crystal & symmetry & theory & remark & total magnetic moment [μB/formula unit] \\
\hline
Er4GeS2 & Cmcm & r2SCAN meta-GGA & 4f moments left out & 0.00 \\